Calculated properties

PbGa2O4 (space group Ama2) was studied in PBE, where its mass per unit volume equals 6.14 g cm⁻³ and its cohesion energy equals 4.60 eV/atom.
Within r²SCAN, La₂Ti₂O₅Te₂ (space group I4/mmm) is found to have a mass per unit volume of 5.49 g cm⁻³, a cohesion energy of 6.15 eV/atom and a N(EF) of 0.156 per eV per atom.